DFT results

According to LDA, ZnNi2O4 (Fd-3m) has a total spin moment of 1.93 μB/formula unit.
At the PBE level, Ga₃K₂ (I4/mmm) shows a total magnetization per formula unit of 0.00 μB.
At the HSE06 level, MgO (Fm-3m) shows a magnetic moment of 0.00 μB per formula unit.
At the r²SCAN level, ZnCu₂Sc₃N (Fd3̄m) shows a magnetic moment of 0.00 μB per formula unit.
According to PBE, KTiSSe (Pmm2) (remark: another spin order may be lower) has a total spin moment of 1.00 μB per formula unit.
At the optB86b-vdW level, manganese metagermanate (Pbca) (remark: in its own antiferromagnetic order) shows a net moment of 0.00 μB/formula unit.
According to EV93, Ag₆Au₂Mn (C2/m) (remark: another spin order may be lower) has a magnetic moment of 4.21 μB/formula unit.
According to PBEsol+SOC, AlSnMn₂ (P4/mmm) (remark: another spin order may be lower) has a total magnetic moment of 4.4 μB per formula unit.